DFT results

formula  symmetry  functional  formation energy referenced to the Ama2 phases of Cu2GaBSe4 and Cu2GaBS4 [meV/atom]
monoclinic Cu2GaBSe3S  Pm, #6  PBEsol  2.992